When BaMg2H6 [P4/mmm] is calculated with PBE0, the unit-cell volume is 123.5 Å³, the number of formula units Z is 1 and the volume per atom is 13.73 Å³.
When La2PtCuGe6 [P4mm] is calculated with r²SCAN, the unit-cell volume (10 atoms) is 199.6 Å³ and the volume per atom is 19.96 Å³.
We ran HSE06 on Nb₂Ru [#139] and found that its unit-cell volume (Z = 2) is 97.89 Å³.
We ran PBE on DySCl [R-3m] and found that its unit-cell volume (hexagonal axes) is 522.4 Å³ and its number of atoms in the cell is 18.